With r2SCAN with HSE06 band edges, we obtain for H_i in indium(III) fluoride (No. 167) (at the defect's most favorable μ limit) a formation energy with Fermi level at valence band top (charge +1) of -3.77 eV and a formation energy with Fermi level at valence band top (charge -1) of 8.08 eV.